CuIn0.5B0.5Se2 [I-42d], configurationally random alloy / DFT-r2SCAN / average In–Se bond length 2.59 angstrom / average B–Se bond length 2.13 angstrom
(V0.625Ga0.375)2O3 [C2/c], configurationally random alloy / r2SCAN+U / average V–O bond length 2.03 angstrom / average Ga–O bond length 2.01 angstrom